Computed values

Ba1 Mg1 Zn2 (Pnma, No. 62) by r2SCAN → shear elastic modulus 14.5 GPa, Young's modulus 38.0 GPa, Poisson's coefficient ν 0.31, mass density 4.51 g/cm³, bulk modulus 32.6 GPa, universal anisotropic index 0.45
Ag1 Mn1 Pd2 (P4/mmm, No. 123) by r2SCAN + spin-orbit coupling → magnetic anisotropy constant K -0.21 MJ/m³, magnetocrystalline anisotropy energy -0.081 meV per magnetic atom, spin-only saturation magnetization μ₀M_s 0.87 T
Ag2Nb4O11 (R3c) by r2SCAN → mean Bader effective charge QB of Ag 0.75 e, mean Bader effective charge QB of Nb 2.90 e, mean Bader effective charge QB of O -1.19 e
Mg4 Se5 Zn1 (R3m, No. 160), P = 1.5 GPa by PBEsol → ε(0) 8